First-principles data

tetragonal PdPtCuGa (I-4m2, #119) by r²SCAN -> enthalpy of formation -0.5 eV/atom
rhombohedral potassium thioantimonate (K<sub>3</sub>SbS<sub>4</sub>) (R3c, #161) by r²SCAN -> enthalpy of formation -1.1 eV/atom
orthorhombic Co<sub>2</sub>TcO<sub>4</sub> (Imma, #74) by r2SCAN+U -> enthalpy of formation -1.5 eV/atom
Mg(OH)2 (Fdd2) by rVV10 -> enthalpy of formation -1.8 eV/atom [observed: Mg(OH)2 (P-3m1): formation enthalpy -924.66 kJ/mol (298 K)]
cubic Ca<sub>3</sub>PCl<sub>3</sub> by PET-MAD-S 1.6 (machine-learned potential) -> enthalpy of formation -2.3 eV/atom
monoclinic BaPbZr<sub>2</sub>O<sub>6</sub> (Pm, #6) by PBE (remark: doubtful: it includes the strain energy of another functional's geometry) -> enthalpy of formation -2.9 eV/atom
hexagonal GdReH<sub>9</sub> (P-6m2, #187) by r²SCAN -> enthalpy of formation -0.2 eV/atom
Hg4OF2 (Fdd2) by r2SCAN+rVV10 -> enthalpy of formation -0.9 eV/atom